Computed values

When tetragonal HfTcRuSb [P4/nmm, tetragonal] (element: Sb) is calculated with PBEsol, harmonic, at constant volume, the harmonic heat capacity at 298 K by PBEsol is 94.4 J/(mol K).
When monoclinic KSiHS [P2_1/m, monoclinic] is calculated with PBEsol, harmonic, at constant volume, the harmonic heat capacity at 298 K by PBEsol is 74.8 J/(mol K).
We ran PBEsol, harmonic, at constant volume on orthorhombic LiNdO2 [Pmmn, orthorhombic] and found that its harmonic heat capacity at 298 K by PBEsol is 80.0 J/(mol K).
We ran PBEsol, harmonic, at constant volume on Nb3GaC2 [R3m] and found that its harmonic heat capacity at 298 K by PBEsol is 117.0 J/(mol K).
When ScAuGe [F-43m] (element: Au) is calculated with PBEsol, harmonic, at constant volume, the harmonic heat capacity at 298 K by PBEsol is 70.5 J/(mol K).
When hexagonal YCuSi [P6_3/mmc, hexagonal] is calculated with PBEsol, harmonic, at constant volume, the harmonic heat capacity at 298 K by PBEsol is 69.0 J/(mol K).
We ran PBEsol, harmonic, at constant volume on hexagonal LuAuSi [P-6m2, hexagonal] (element: Au) and found that its harmonic heat capacity at 298 K by PBEsol is 70.2 J/(mol K).
We ran PBEsol, harmonic, at constant volume on cubic MoZn2 [Fd-3m, cubic] (element: Zn) and found that its harmonic heat capacity at 298 K by PBEsol is 69.6 J/(mol K).
When WC-type VN [P-6m2] is calculated with PBEsol, harmonic, at constant volume, the harmonic heat capacity at 298 K by PBEsol is 32.2 J/(mol K). In experiments on VN (Fm-3m), the heat capacity is 38.02 J/(mol K) (298.15 K).
When tetragonal Sc2AuSi2 [I4/mmm, tetragonal] (element: Au) is calculated with PBEsol, harmonic, at constant volume, the harmonic heat capacity at 298 K by PBEsol is 114.5 J/(mol K).
When Ca2NiFeO6 [R-3] is calculated with PBEsol, harmonic, at constant volume, the harmonic heat capacity at 298 K by PBEsol is 202 J/(mol K).
We ran PBEsol, harmonic, at constant volume on orthorhombic ordered Cs1.5Na0.5Te [Cmcm, orthorhombic] (element: Cs) and found that its harmonic heat capacity at 298 K by PBEsol is 73.8 J/(mol K).
When KLa2CuSeS3 [Cmcm] (element: K) is calculated with PBEsol, harmonic, at constant volume, the harmonic heat capacity at 298 K by PBEsol is 188.8 J/(mol K).
When tetragonal TbFe2C2 [I4/mmm, tetragonal] is calculated with PBEsol, harmonic, at constant volume, the harmonic heat capacity at 298 K by PBEsol is 95.5 J/(mol K).
When RbDy2CuSe4 [Cmcm] is calculated with PBEsol, harmonic, at constant volume, the harmonic heat capacity at 298 K by PBEsol is 192.8 J/(mol K).
When tetragonal BaSmFe2O5 [P4/mmm, tetragonal] is calculated with PBEsol, harmonic, at constant volume, the harmonic heat capacity at 298 K by PBEsol is 191.7 J/(mol K).